| Compound | Symmetry | Method | Remark | Result |
|---|---|---|---|---|
| monoclinic Cr$_3$RbS$_5$ | C2/m | DFT (r2SCAN) | - | conventional cell volume 706.0 Å³; number of formula units Z 4 |
| rhombohedral PtHfS$_2$ | R$\bar{3}$m | r²SCAN+SOC | - | unit cell volume (hexagonal axes, Z = 3) 241.1 Å³ |
| rhombohedral RuSrBa$_2$Se$_6$ | R$\bar{3}$ | hybrid DFT (HSE06) | doubtful | unit cell volume (hexagonal axes) 889.1 Å³; number of atoms in the cell 30; volume per atom 29.64 Å³ |
| Sn2TeSe6 | P-31m | rev-vdW-DF2 | - | unit cell volume (Z = 1) 241.5 Å³ |
| monoclinic PbBa$_2$SbAs | P2$_1$/m | r²SCAN+rVV10 | - | unit cell volume 389.4 Å³; number of formula units Z 2 |
| monoclinic Ta$_2$LuYO$_8$ | P2 | MACE-MPA-0 (machine-learned potential) | - | unit-cell volume 151.1 Å³; number of atoms in the cell 12 |
| tetragonal InFe$_2$CuSe$_4$ | I$\bar{4}$2m | DFT (r2SCAN) | - | cell volume V 375.5 Å³; number of atoms in the cell 16 |
| monoclinic Ga$_4$In$_2$AsP$_3$Sb$_2$ | C2 | optB88-vdW | - | unit cell volume (24 atoms) 632.9 Å³; volume per atom 26.37 Å³ |
| tetragonal HgAg$_2$GeSe$_4$ | I$\bar{4}$ | r²SCAN+rVV10 | - | volume of the unit cell 418.6 Å³; number of formula units Z 2 |
| ZB InAs | - | AM05 | - | volume of the unit cell (8 atoms) 231.5 Å³ |
| LiSr₂GeH | P2₁/m | DFT (r2SCAN) | - | unit cell volume (10 atoms) 239.5 Å³ |
| tetragonal CdMgBa$_4$ | P4/mmm | DFT-PBEsol | - | volume of the conventional unit cell 269.7 Å³; number of formula units Z 1 |